Computed values

Crystal  Space group  Method  Result
In3GaSe4  Cmcm  LDA  cell volume 802.6 Å³; number of atoms in the cell 32
Ba2AgBi  P4/mmm  r2SCAN+rVV10  cell volume (4 atoms) 146.0 Å³
Sc6N5  C2/m  r2SCAN  cell volume 276.1 Å³; number of formula units Z 2; volume per atom 12.55 Å³
NaSiAsTe  Pca21  r2SCAN  cell volume (16 atoms) 440.5 Å³; volume per atom 27.53 Å³
CaIrCoSi2  I-4m2  PBEsol  cell volume (Z = 2) 155.5 Å³; volume per atom 15.55 Å³
Ge3N4  I-43d  MACE-MPA-0 (machine-learned potential)  cell volume (28 atoms) 329.9 Å³
Sc2MnRh3  P-3m1  PBEsol  cell volume 91.14 Å³; number of formula units Z 1
CuNi11Al4  Pm-3m  PBE  cell volume (16 atoms) 183.6 Å³
Pt5SnP  P4/mmm  MACE-MPA-0 (machine-learned potential)  cell volume 113.7 Å³; number of formula units Z 1; volume per atom 16.24 Å³
Mg2La2Pd  I4/mmm  HSE06  cell volume (Z = 2) 275.1 Å³
SnSi2CGe2  Cm  PBE  cell volume (12 atoms) 231.5 Å³
Na4TlI5  Immm  r2SCAN+D4  cell volume (20 atoms) 710.1 Å³
ZrNbSi  Pnma  r2SCAN  cell volume (12 atoms) 216.7 Å³
LuInSe2  Amm2  PBEsol  cell volume (Z = 2) 181.2 Å³
CaAlN  P4/nmm  r2SCAN  cell volume 95.76 Å³; number of atoms in the cell 6
FeRu  P4/mmm  MACE-MPA-0 (machine-learned potential)  cell volume (Z = 1) 25.20 Å³